Simulation summary

Compound & Symmetry & Functional & Minimum over directions of the r2SCAN phonon-limited resistivity ρ at 300 K [μΩ·cm] \\
\hline
Y8As3S4 & C2/m & r²SCAN & 43.61 \\